Computed values

- trigonal La2 O3 Y1 (No. 164): DFT-r2SCAN states at the Fermi level 0.48 per eV per atom
- BaSrSi4 (C2221): DFT-r2SCAN states at the Fermi level 0.047 per eV per atom
- TiAg4 (I4/m): DFT-r2SCAN states at the Fermi level 0.30 per eV per atom
- Ba4IrAg (C2/c): DFT-r2SCAN states at the Fermi level 0.39 per eV per atom
- orthorhombic Ca3 P4 Rh4 (No. 71): DFT-r2SCAN states at the Fermi level 0.39 per eV per atom
- tetragonal Co4 In1 Sc5 (No. 123): DFT-r2SCAN states at the Fermi level 0.34 per eV per atom
- orthorhombic Cr1 Ti2 (No. 63): DFT-r2SCAN states at the Fermi level 0.72 per eV per atom
- orthorhombic Ca2 Rh2 Sn1 (No. 71): DFT-r2SCAN states at the Fermi level 0.64 per eV per atom
- TaRu6Ga5 (Cmmm): DFT-r2SCAN states at the Fermi level 0.66 per eV per atom
- monoclinic La1 S6 Sn3 (No. 11): r2SCAN+rVV10 states at the Fermi level 0.40 per eV per atom
- VFeRh2 (I4/mmm): DFT-r2SCAN states at the Fermi level 0.82 per eV per atom
- CsUTiTe5 (Pmma): r2SCAN+rVV10 states at the Fermi level 0.29 per eV per atom
- tetragonal Ag5 Cu1 (No. 123): DFT-r2SCAN states at the Fermi level 0.26 per eV per atom
- cubic Cu2 N1 Nb3 (No. 213): DFT-r2SCAN states at the Fermi level 0.73 per eV per atom
- Sc2Cr4Ni3C3 (C2/c): DFT-r2SCAN states at the Fermi level 0.63 per eV per atom
- tetragonal Cr3 Pt12 Ta1 (No. 123): DFT-r2SCAN states at the Fermi level 1.05 per eV per atom
- rhombohedral Ca3 Pt2 (No. 148): DFT-r2SCAN states at the Fermi level 0.38 per eV per atom
- rhombohedral Ca2 Ge1 Pd3 (No. 166): DFT-r2SCAN states at the Fermi level 0.27 per eV per atom
- orthorhombic La2 Ni1 P1 (No. 63): r2SCAN+rVV10 states at the Fermi level 0.56 per eV per atom
- orthorhombic Ca3 Ge4 Y3 (No. 38): DFT-r2SCAN states at the Fermi level 0.44 per eV per atom
- tetragonal Al1 La1 Rh2 Ti1 (No. 119): DFT-r2SCAN states at the Fermi level 0.88 per eV per atom
- rhombohedral Cu6 Pd12 Sn1 (No. 148): DFT-r2SCAN states at the Fermi level 0.54 per eV per atom
- Ti4Rh7Si6 (Im-3m): DFT-r2SCAN states at the Fermi level 0.34 per eV per atom
- Sr2Au3Ga4Sn (P-4m2): DFT-r2SCAN states at the Fermi level 0.37 per eV per atom